Calculated properties

| crystal | symmetry | functional | result |
|---|---|---|---|
| Y5ZnGa2 | I4/mcm | r2SCAN | bare plasma frequency ω_pl 1.81 eV; root-mean-square Fermi velocity 2.11 ×10⁵ m/s; figure of merit ρ_0λ 34.7 ×10⁻¹⁶ Ω m²; lowest plasma frequency ω_p 1.25 eV; maximum plasma energy ħω_p 2.03 eV; resistivity scaling figure of merit ρλ for the best axis 28.5 ×10⁻¹⁶ Ω m² |
| MgIr5Zn6 | Immm | r2SCAN | bare plasma frequency ω_pl 4.57 eV; root-mean-square Fermi velocity 6.28 ×10⁵ m/s; figure of merit ρ_0λ 16.0 ×10⁻¹⁶ Ω m²; lowest plasma frequency ω_p 4.00 eV; maximum plasma energy ħω_p 5.40 eV; resistivity scaling figure of merit ρλ for the best axis 12.5 ×10⁻¹⁶ Ω m² |
| La2Ce3YN6 | C2/m | r2SCAN | bare plasma frequency ω_pl 2.03 eV; root-mean-square Fermi velocity 2.11 ×10⁵ m/s; figure of merit ρ_0λ 29.9 ×10⁻¹⁶ Ω m²; lowest plasma frequency ω_p 1.71 eV; maximum plasma energy ħω_p 2.20 eV; resistivity scaling figure of merit ρλ for the best axis 25.4 ×10⁻¹⁶ Ω m² |
| CaPt2Zn9 | I4_1/amd | r2SCAN | bare plasma frequency ω_pl 3.75 eV; root-mean-square Fermi velocity 4.06 ×10⁵ m/s; figure of merit ρ_0λ 16.3 ×10⁻¹⁶ Ω m²; lowest plasma frequency ω_p 3.68 eV; maximum plasma energy ħω_p 3.88 eV; resistivity scaling figure of merit ρλ for the best axis 15.4 ×10⁻¹⁶ Ω m² |
| WFe2B4 | Immm | r2SCAN | bare plasma frequency ω_pl 3.65 eV; root-mean-square Fermi velocity 3.76 ×10⁵ m/s; figure of merit ρ_0λ 14.6 ×10⁻¹⁶ Ω m²; lowest plasma frequency ω_p 2.98 eV; maximum plasma energy ħω_p 4.16 eV; resistivity scaling figure of merit ρλ for the best axis 10.6 ×10⁻¹⁶ Ω m² |
| Sc3SiC | Pm-3m | r2SCAN | bare plasma frequency ω_pl 3.15 eV; root-mean-square Fermi velocity 3.71 ×10⁵ m/s; figure of merit ρ_0λ 18.9 ×10⁻¹⁶ Ω m² |
| NiCo2IrSe8 | P2/m | r2SCAN | bare plasma frequency ω_pl 1.64 eV; root-mean-square Fermi velocity 2.96 ×10⁵ m/s; figure of merit ρ_0λ 60.4 ×10⁻¹⁶ Ω m²; lowest plasma frequency ω_p 1.39 eV; maximum plasma energy ħω_p 1.95 eV; resistivity scaling figure of merit ρλ for the best axis 50.6 ×10⁻¹⁶ Ω m² |
| BaAg2GaS4 | I222 | r2SCAN | bare plasma frequency ω_pl 1.95 eV; root-mean-square Fermi velocity 2.69 ×10⁵ m/s; figure of merit ρ_0λ 40.3 ×10⁻¹⁶ Ω m²; lowest plasma frequency ω_p 1.74 eV; maximum plasma energy ħω_p 2.14 eV; resistivity scaling figure of merit ρλ for the best axis 33.5 ×10⁻¹⁶ Ω m² |
| La2Rh2Sb | Immm | r2SCAN | bare plasma frequency ω_pl 3.23 eV; root-mean-square Fermi velocity 4.50 ×10⁵ m/s; figure of merit ρ_0λ 22.7 ×10⁻¹⁶ Ω m²; lowest plasma frequency ω_p 2.11 eV; maximum plasma energy ħω_p 4.54 eV; resistivity scaling figure of merit ρλ for the best axis 12.6 ×10⁻¹⁶ Ω m² |
| ScHfRhPt | F-43m | r2SCAN | bare plasma frequency ω_pl 6.58 eV; root-mean-square Fermi velocity 6.58 ×10⁵ m/s; figure of merit ρ_0λ 7.69 ×10⁻¹⁶ Ω m² |
| BaYS2 | R-3m | r²SCAN+rVV10 | bare plasma frequency ω_pl 4.50 eV; root-mean-square Fermi velocity 7.41 ×10⁵ m/s; figure of merit ρ_0λ 18.6 ×10⁻¹⁶ Ω m²; lowest plasma frequency ω_p 4.45 eV; maximum plasma energy ħω_p 4.52 eV; resistivity scaling figure of merit ρλ for the best axis 18.4 ×10⁻¹⁶ Ω m² |
| Nb2VZn | P4/mmm | r2SCAN | bare plasma frequency ω_pl 4.70 eV; root-mean-square Fermi velocity 3.95 ×10⁵ m/s; figure of merit ρ_0λ 9.22 ×10⁻¹⁶ Ω m²; lowest plasma frequency ω_p 4.31 eV; maximum plasma energy ħω_p 4.88 eV; resistivity scaling figure of merit ρλ for the best axis 8.31 ×10⁻¹⁶ Ω m² |
| YCoSn3 | I4mm | r2SCAN | bare plasma frequency ω_pl 2.99 eV; root-mean-square Fermi velocity 4.82 ×10⁵ m/s; figure of merit ρ_0λ 29.0 ×10⁻¹⁶ Ω m²; lowest plasma frequency ω_p 2.67 eV; maximum plasma energy ħω_p 3.14 eV; resistivity scaling figure of merit ρλ for the best axis 28.7 ×10⁻¹⁶ Ω m² |
| RhAuSn4 | P4/mmm | r2SCAN | bare plasma frequency ω_pl 5.47 eV; root-mean-square Fermi velocity 8.90 ×10⁵ m/s; figure of merit ρ_0λ 15.4 ×10⁻¹⁶ Ω m²; lowest plasma frequency ω_p 5.26 eV; maximum plasma energy ħω_p 5.87 eV; resistivity scaling figure of merit ρλ for the best axis 13.4 ×10⁻¹⁶ Ω m² |
| V5Mn | Cmmm | r2SCAN | bare plasma frequency ω_pl 4.61 eV; root-mean-square Fermi velocity 3.25 ×10⁵ m/s; figure of merit ρ_0λ 8.12 ×10⁻¹⁶ Ω m²; lowest plasma frequency ω_p 3.06 eV; maximum plasma energy ħω_p 6.02 eV; resistivity scaling figure of merit ρλ for the best axis 4.71 ×10⁻¹⁶ Ω m² |
| CaNi2In9 | P6/mmm | r2SCAN | bare plasma frequency ω_pl 4.37 eV; root-mean-square Fermi velocity 6.46 ×10⁵ m/s; figure of merit ρ_0λ 17.9 ×10⁻¹⁶ Ω m²; lowest plasma frequency ω_p 4.31 eV; maximum plasma energy ħω_p 4.49 eV; resistivity scaling figure of merit ρλ for the best axis 17.1 ×10⁻¹⁶ Ω m² |
| Sr2Pd5Cu2Bi | P4/mbm | r2SCAN | bare plasma frequency ω_pl 2.65 eV; root-mean-square Fermi velocity 5.09 ×10⁵ m/s; figure of merit ρ_0λ 37.6 ×10⁻¹⁶ Ω m²; lowest plasma frequency ω_p 2.37 eV; maximum plasma energy ħω_p 3.13 eV; resistivity scaling figure of merit ρλ for the best axis 29.2 ×10⁻¹⁶ Ω m² |
| Ni5RuPt6 | Immm | r2SCAN | bare plasma frequency ω_pl 4.43 eV; root-mean-square Fermi velocity 3.31 ×10⁵ m/s; figure of merit ρ_0λ 9.61 ×10⁻¹⁶ Ω m²; lowest plasma frequency ω_p 4.25 eV; maximum plasma energy ħω_p 4.67 eV; resistivity scaling figure of merit ρλ for the best axis 9.05 ×10⁻¹⁶ Ω m² |
| NbPt9Cu2 | P4/mmm | r2SCAN | bare plasma frequency ω_pl 4.29 eV; root-mean-square Fermi velocity 3.01 ×10⁵ m/s; figure of merit ρ_0λ 9.08 ×10⁻¹⁶ Ω m²; lowest plasma frequency ω_p 3.66 eV; maximum plasma energy ħω_p 4.58 eV; resistivity scaling figure of merit ρλ for the best axis 8.07 ×10⁻¹⁶ Ω m² |
| Mg3HfCu8 | P3m1 | r2SCAN | bare plasma frequency ω_pl 4.04 eV; root-mean-square Fermi velocity 4.15 ×10⁵ m/s; figure of merit ρ_0λ 13.8 ×10⁻¹⁶ Ω m²; lowest plasma frequency ω_p 3.28 eV; maximum plasma energy ħω_p 4.37 eV; resistivity scaling figure of merit ρλ for the best axis 12.3 ×10⁻¹⁶ Ω m² |
| Zr2NiAl8 | P4/mmm | r2SCAN | bare plasma frequency ω_pl 4.44 eV; root-mean-square Fermi velocity 5.58 ×10⁵ m/s; figure of merit ρ_0λ 15.5 ×10⁻¹⁶ Ω m²; lowest plasma frequency ω_p 3.38 eV; maximum plasma energy ħω_p 4.89 eV; resistivity scaling figure of merit ρλ for the best axis 13.7 ×10⁻¹⁶ Ω m² |
| CaAg2Sn | Pmmn | r2SCAN | bare plasma frequency ω_pl 3.00 eV; root-mean-square Fermi velocity 6.02 ×10⁵ m/s; figure of merit ρ_0λ 35.1 ×10⁻¹⁶ Ω m²; lowest plasma frequency ω_p 2.68 eV; maximum plasma energy ħω_p 3.43 eV; resistivity scaling figure of merit ρλ for the best axis 29.1 ×10⁻¹⁶ Ω m² |
| Ag3Zn8 | C2/m | r2SCAN | bare plasma frequency ω_pl 7.62 eV; root-mean-square Fermi velocity 12.5 ×10⁵ m/s; figure of merit ρ_0λ 11.5 ×10⁻¹⁶ Ω m²; lowest plasma frequency ω_p 6.56 eV; maximum plasma energy ħω_p 8.15 eV; resistivity scaling figure of merit ρλ for the best axis 10.4 ×10⁻¹⁶ Ω m² |
| SrMnAuP | P4/nmm | r2SCAN | bare plasma frequency ω_pl 2.26 eV; root-mean-square Fermi velocity 3.27 ×10⁵ m/s; figure of merit ρ_0λ 41.7 ×10⁻¹⁶ Ω m²; lowest plasma frequency ω_p 0.89 eV; maximum plasma energy ħω_p 2.70 eV; resistivity scaling figure of merit ρλ for the best axis 31.3 ×10⁻¹⁶ Ω m² |
| Pd6In2Bi | P-62m | r2SCAN | bare plasma frequency ω_pl 4.92 eV; root-mean-square Fermi velocity 6.71 ×10⁵ m/s; figure of merit ρ_0λ 14.7 ×10⁻¹⁶ Ω m²; lowest plasma frequency ω_p 4.88 eV; maximum plasma energy ħω_p 5.00 eV; resistivity scaling figure of merit ρλ for the best axis 13.1 ×10⁻¹⁶ Ω m² |
| YMgRh2 | Fm-3m | r2SCAN | bare plasma frequency ω_pl 5.34 eV; root-mean-square Fermi velocity 6.52 ×10⁵ m/s; figure of merit ρ_0λ 12.0 ×10⁻¹⁶ Ω m² |
| Ca4MgTa3N8 | R-3m | r2SCAN | bare plasma frequency ω_pl 3.38 eV; root-mean-square Fermi velocity 6.30 ×10⁵ m/s; figure of merit ρ_0λ 27.2 ×10⁻¹⁶ Ω m²; lowest plasma frequency ω_p 3.16 eV; maximum plasma energy ħω_p 3.48 eV; resistivity scaling figure of merit ρλ for the best axis 26.0 ×10⁻¹⁶ Ω m² |
| Hf4Co3Cu | Pmm2 | r2SCAN | bare plasma frequency ω_pl 2.66 eV; root-mean-square Fermi velocity 2.57 ×10⁵ m/s; figure of merit ρ_0λ 19.9 ×10⁻¹⁶ Ω m²; lowest plasma frequency ω_p 2.04 eV; maximum plasma energy ħω_p 3.36 eV; resistivity scaling figure of merit ρλ for the best axis 12.9 ×10⁻¹⁶ Ω m² |
| Nb3V2Mo3 | Immm | r2SCAN | bare plasma frequency ω_pl 5.97 eV; root-mean-square Fermi velocity 5.26 ×10⁵ m/s; figure of merit ρ_0λ 7.85 ×10⁻¹⁶ Ω m²; lowest plasma frequency ω_p 4.37 eV; maximum plasma energy ħω_p 7.16 eV; resistivity scaling figure of merit ρλ for the best axis 5.61 ×10⁻¹⁶ Ω m² |
| Cu8Au2Si | C2/m | r2SCAN | bare plasma frequency ω_pl 6.67 eV; root-mean-square Fermi velocity 8.47 ×10⁵ m/s; figure of merit ρ_0λ 9.81 ×10⁻¹⁶ Ω m²; lowest plasma frequency ω_p 6.43 eV; maximum plasma energy ħω_p 7.03 eV; resistivity scaling figure of merit ρλ for the best axis 9.05 ×10⁻¹⁶ Ω m² |
| CoS (cobalt(II) sulfide) | P6_3/m | r2SCAN | bare plasma frequency ω_pl 1.74 eV; root-mean-square Fermi velocity 2.44 ×10⁵ m/s; figure of merit ρ_0λ 42.1 ×10⁻¹⁶ Ω m²; lowest plasma frequency ω_p 0.59 eV; maximum plasma energy ħω_p 2.91 eV; resistivity scaling figure of merit ρλ for the best axis 15.6 ×10⁻¹⁶ Ω m² |
| SrAuIn2 | P2_1/m | r2SCAN | bare plasma frequency ω_pl 3.56 eV; root-mean-square Fermi velocity 5.95 ×10⁵ m/s; figure of merit ρ_0λ 24.6 ×10⁻¹⁶ Ω m²; lowest plasma frequency ω_p 2.70 eV; maximum plasma energy ħω_p 4.04 eV; resistivity scaling figure of merit ρλ for the best axis 20.4 ×10⁻¹⁶ Ω m² |